First-principles data

crystal  symmetry  method  result
CuAu-ordered copper aluminum disulfide  -  AM05  cell volume V 73.51 Å³; number of formula units Z 1
tetragonal Au$_{2}$AgPd$_{2}$Sn  No. 115  GGA-PBEsol  cell volume V 117.1 Å³; number of atoms in the cell 6
In2SeS  P-6m2  vdW-DF-C09  cell volume V 222.2 Å³; number of atoms in the cell 8
tetragonal ytterbium tantalate (YbTaO$_{4}$)  No. 141  PET-OMat-S (machine-learned potential)  cell volume V 345.0 Å³; number of atoms in the cell 24